Calculated properties

Ga$_2$NaKCl$_8$ (R$\bar{3}$) by r2SCAN+rVV10 → Na quadrupolar coupling constant C$_Q$ (absolute value) 0.213 MHz, frequency of the uppermost Na NQR line 0.107 MHz, V$_{zz}$(Ga) -0.28 ×10²¹ V/m², η of the EFG at Ga 0.00, Ga quadrupolar coupling constant C$_Q$ (absolute value) 1.14 MHz, frequency of the uppermost Ga NQR line 0.569 MHz
SnCo$_2$Cu (P4/mmm) by BLYP → calculated bandgap energy 0.00 eV
Rh$_6$Sc$_2$P (Fm$\bar{3}$m) by DFT-PBEsol → K$_0$ 208 GPa
ordered Mg$_{0.75}$Zn$_{0.25}$O (Pm$\bar{3}$m) by DFT-PBEsol (remark: without LO-TO splitting) → ω$_{max}$(Γ) 517 cm^-1
YGd$_4$CaKO$_5$Cl$_6$ (P3) by DFT-HSE06 → calculated bandgap energy 1.48 eV
W7Co6 (R-3m), +2.4% biaxial strain in the (10-10) plane by DFT-HSE06 → calculated bandgap energy 0.00 eV
VTa (P4/nmm), 2 + 2 superlattice by PBEsol+DMFT → maximum dynamically screened moment of a d shell in the paramagnetic state 0.409 μ_B, largest instantaneous d-shell moment m$_{inst}$ 1.914 μ_B, quasiparticle mass enhancement 1.260
Al$_3$PtMgCa$_2$Ge$_2$ (Amm2) by DFT-r2SCAN → real part ε$_1$ of the complex permittivity for 633 nm light 7.8, dielectric loss factor ε″ at 633 nm wavelength 27
AuBa$_2$O$_2$Cl (R$\bar{3}$m), +2% biaxial strain in the (11-20) plane, other dimensions held by DFT-r2SCAN → mean distance to the closest neighbouring atom 2.434 Å, shortest Cl–X distance (X in the first shell) 3.393 Å, d$_{max}$ from Cl to its first coordination shell 3.875 Å
CrFe2Ni (I4/mmm) by DFT-r2SCAN → Cr 3d orbital occupancy per atom 5.1, centroid of the occupied Cr 3d PDOS (E$_F$ = 0) -2.60 eV, Fe 3d orbital occupancy per atom 6.7, centroid of the occupied Fe 3d PDOS (E$_F$ = 0) -2.97 eV, Ni 3d orbital occupancy per atom 8.8, centroid of the occupied Ni 3d PDOS (E$_F$ = 0) -2.23 eV
Al2Sn(BO3)2F2 (I41/amd), Mg on Al's site by r2SCAN with HSE06 band edges (remark: further charges may be stable) → E$_{ZPL}$ (electron capture, initial charge 0) 3.68 eV, relaxation energy for electron capture in charge state 0 1.19 eV, mean phonon energy ħω for electron capture at q = 0 66 meV, lower limit on the Huang–Rhys factor for electron capture by a center of charge 0 18.0, classical electron capture barrier ΔE$_b$ (initial charge 0) 1.31 eV, emission maximum assuming radiative electron capture by a center of charge 0 2.49 eV
Nd2O2(SO4) (C2/c) by the Bethe-Salpeter equation (on r2SCAN's bands) → BSE-calculated electron–hole binding energy of the lowest-lying spin-singlet exciton 1.167 eV, energy offset ΔE of the lowest optically bright exciton from the lowest singlet state 0.000 meV, energy of the first non-dark singlet exciton relative to the lowest singlet 0.000 meV, total oscillator strength per unit volume of the lowest-energy bright exciton 1.47 per nm³, f$_{osc}$ (first bright exciton, optimal polarization) 4.4 per nm³, E(S$_1$) − E(T$_1$) 132.1 meV
Cu2MgSnS2Se2 (C2) by PET-OMAD-S (machine-learned potential) → lowest zone-center optical phonon frequency (negative if imaginary) 56.78 cm^-1
neptunium triiodide (Cmcm) by r2SCAN+rVV10 → cell volume per atom 37.8 Å³/atom
ZrCaGeO$_5$ (C2/c), -0.8% biaxial strain in the (001) plane by rigid-ion Morse (force field) → cell volume per atom 13.5 Å³/atom
10H-silicon carbide (P3m1), B atom occupying a Si lattice site (B$_{Si}$), site 1b at 1/3 2/3 0.1, in the growth that favours it most by r2SCAN with HSE06 band edges → formation energy with the Fermi level at midgap 1.49 eV